{"compound": "Mn2Fe5Co", "space_group": "P-6m2", "method": "r2SCAN meta-GGA", "remark": "doubtful; another spin order may be lower", "net magnetic moment [μB per formula unit]": 23.26}
{"compound": "monoclinic LiCuZrS3", "space_group": "P21/m, monoclinic", "method": "r2SCAN+rVV10", "net magnetic moment [μB per formula unit]": 0.00}
{"compound": "BaIrRhCu", "space_group": "R3m", "method": "BEEF-vdW", "net magnetic moment [μB per formula unit]": 0.71}
{"compound": "monoclinic Sc8Co2In", "space_group": "C2/m, monoclinic", "method": "r2SCAN meta-GGA", "net magnetic moment [μB per formula unit]": 0.00}